{"compound": "Mo3Co deposited on amorphous HfSiO4", "method": "r2SCAN with HSE06 band edges", "remark": "a learned potential made the glass; doubtful", "Schottky barrier to the valence band [eV]": 4.571}
{"compound": "crystalline Re deposited on amorphous ZrO2, interfacial oxygen 4.5 nm⁻²", "method": "r2SCAN with HSE06 band edges", "remark": "a learned potential made the glass; doubtful", "Schottky barrier to the valence band [eV]": 3.389}
{"compound": "amorphous Ga0.9Sn0.1O1.55 gate dielectric on GaN", "method": "r2SCAN with hybrid band edges", "remark": "a learned potential made the glass", "valence band step from Ga0.9Sn0.1O1.55 to GaN [eV]": 1.081}
{"compound": "NbSr deposited on amorphous ZrO2", "method": "r2SCAN with HSE06 band edges", "remark": "a learned potential made the glass; doubtful", "Schottky barrier to the valence band [eV]": 4.40}
{"compound": "largely disordered RuY deposited on amorphous ZrO2, interfacial oxygen 4.5 nm⁻²", "method": "r2SCAN with HSE06 band edges", "remark": "a learned potential made the glass; doubtful", "Schottky barrier to the valence band [eV]": 4.402}